Simulation summary

Rb2TeO3 [C2/m] was studied in PBEsol, where its cell volume V (Z = 4) equals 554.7 Å³ and its volume per atom equals 23.11 Å³.

Within MACE-MPA-0 (machine-learned potential), RhNiAgRu3 [Amm2] is found to have a cell volume V of 172.4 Å³, a number of formula units Z of 2 and a volume per atom of 14.37 Å³.

Within vdW-DF3-opt2, WO3 [Im-3] is found to have a cell volume V (Z = 8) of 411.6 Å³.

CdAlF₅ [Immm, #71] was studied in optB88-vdW, where its cell volume V equals 190.7 Å³ and its number of atoms in the cell equals 14.